Simulation summary

When Cs<sub>4</sub>In<sub>4</sub>PoTe<sub>3</sub> (I4mm, No. 107) is calculated with r2SCAN+rVV10, the V/N is 42.6 Å3/atom.
We ran HSE on Sr<sub>2</sub>MgCrO<sub>6</sub> (I4/m, No. 87) (remark: doubtful) and found that its ΔE<sub>f</sub> is -2.26 eV per atom.
When Li<sub>2</sub>CeHfSe<sub>4</sub> (P2/m, No. 10) is calculated with r²SCAN, the Ce 5d partial density of states at the Fermi level per eV per Ce atom is 0.53, the Ce 4f partial density of states at the Fermi level per eV per Ce atom is 0.53, the Hf 5d partial density of states at the Fermi level per eV per Hf atom is 1.50 and the Se 4p partial density of states at the Fermi level per eV per Se atom is 0.081.
When pyrochlore Dy<sub>2</sub>Tc<sub>2</sub>O<sub>7</sub> is calculated with r²SCAN (remark: 4f levels left out), the energy above hull (E<sub>hull</sub>) is 0.0 meV/atom, the calculated density is 7.90 g/cm^3 and the total magnetic moment without the 4f contribution is 0.00 μB per formula unit.
When Cu2HgGeSe2Te2 (Fmm2) (+0.8% biaxial strain in the (010) plane) is calculated with PET-OMAD-S (machine-learned potential) (remark: without LO-TO splitting), the highest optical phonon frequency at Γ is 230 cm-1.
When Cr(110) on YVO4(100) (zircon structure) is calculated with r2SCAN+rVV10, the equilibrium interface separation d<sub>eq</sub> is 1.22 angstrom.
When Sr4GeTeI2 (P2/m) is calculated with r2SCAN shifted to the HSE06 gap + SOC, the theoretical absorption onset relative to the band gap is 0.10 eV, the absorption threshold for vertical transitions at α = 10 μm⁻¹ is 1.72 eV, the direct absorption coefficient at 589 nm is 16 per μm and the photovoltaic efficiency limit of a 0.5 μm film from direct optical transitions is 15.0 %.
We ran OFR2 on TaAu<sub>5</sub> (P4/mmm, No. 123) (+1.5% strain along [100], no Poisson relaxation) and found that its density of states within about 0.2 eV of the Fermi energy is 0.444 states/eV per atom, its energy relative to the unstrained structure is 2.569 meV/atom and its σ (uniaxial, tension positive) is 3.274 GPa.
We ran WC on YTlSSe (P-6m2) (-1.2% uniaxial strain along [0001]) and found that its V/N is 26.1 Å3/atom.
We ran GGA-PBEsol on Zn<sub>4</sub>Te<sub>3</sub>O (P-43m, No. 215) and found that its lowest zone-centre optic mode frequency (negative when imaginary) is 62.92 cm-1.
We ran r²SCAN on MgHgS2 (Pna21) and found that its shear modulus is 17.4 GPa, its tensile modulus is 47.6 GPa, its Poisson coefficient is 0.37, its calculated density is 4.95 g/cm^3, its bulk modulus is 58.8 GPa and its universal anisotropy factor A<sub>U</sub> is 0.20.
When Ca<sub>5</sub>Pt<sub>2</sub>Sb (I4/mcm, No. 140) is calculated with r²SCAN, the total magnetic moment per atom is 0.00 Bohr magnetons per atom.
We ran r2SCAN+rVV10 with HSE06 band edges on substitutional O on the Sb site (O<sub>Sb</sub>) in ZnAlSbTe (R3m, No. 160) and found that its 300 K emission peak width (FWHM) for capture of a VBM hole by the 0 charge state is 0.20 eV.
We ran r²SCAN on KGdTa<sub>2</sub>O<sub>7</sub> (P4/mmm, No. 123) and found that its total magnetic moment per atom is 0.00 Bohr magnetons per atom.
We ran r²SCAN on Gd3CuAg2O6 (C2/m) and found that its Poisson's ratio (Hill) is 0.383, its longitudinal acoustic velocity (polycrystalline average) is 4.694 km s⁻¹, its polycrystalline transverse sound velocity is 2.042 km s⁻¹ and its Θ<sub>D</sub> (elastic) is 267.9 K.
We ran r2SCAN+rVV10 with HSE06 band edges on a missing Ag atom (v<sub>Ag</sub>) in stannite Ag<sub>2</sub>CdGeSe<sub>4</sub> (under the most favorable growth conditions for the defect) and found that its defect formation energy ΔH<sub>D</sub>,q (q = +1, E<sub>F</sub> = E<sub>V</sub>) is 0.98 eV, its defect formation energy ΔH<sub>D</sub>,q (q = 0, E<sub>F</sub> = E<sub>V</sub>) is 0.50 eV and its defect formation energy ΔH<sub>D</sub>,q (q = -1, E<sub>F</sub> = E<sub>V</sub>) is 0.55 eV.
We ran r²SCAN on NaLa(CO<sub>3</sub>)<sub>2</sub> (Pmc2<sub>1</sub>, No. 26) and found that its theoretical smallest direct gap is 4.78 eV.
When Zr<sub>2</sub>ON<sub>2</sub> (P1, No. 1) is calculated with r²SCAN, the ΔE(VB1–VB2) is 0.09 eV.
When MoFeO4Cl (P4/nmm) is calculated with r2SCAN+U, the CBM effective mass is 4.50 m_0.
We ran HSE on iron thiogallate (P-3m1, No. 164) and found that its theoretical band gap E<sub>g</sub> is 1.86 eV.
We ran r2SCAN+rVV10 on Sr<sub>6</sub>As<sub>3</sub>O<sub>2</sub> (I4/mmm, No. 139) and found that its V/N is 26.7 Å3/atom.
When Ni<sub>2</sub>MnGa (I4/mmm, No. 139) is calculated with r²SCAN, the calculated density is 8.34 g/cm^3, the E<sub>hull</sub> (compound itself excluded from the hull) is -37 meV/atom and the DOS(E<sub>F</sub>) is 0.35 per eV per atom. As measured, Ni2MnGa (L21, Fm-3m) has a density of 8.09 g/cm³ (powder, X-ray density from cell 5.835 A, X-ray diffraction).
We ran Meep, on r2SCAN with the gap of HSE06 on Zr<sub>2</sub>TiIr<sub>3</sub>BiSb<sub>2</sub> (I-4m2, No. 119) and found that its polarization extinction ratio (PER) of the wire grid at 365 nm is 55.1 dB and its transmission of the wire grid at 365 nm is 56 %.
When ordered Ga<sub>0.2</sub>Al<sub>0.8</sub>P (I-4, No. 82) is calculated with HSE, the theoretical direct gap E<sub>g</sub>,dir is 2.801 eV.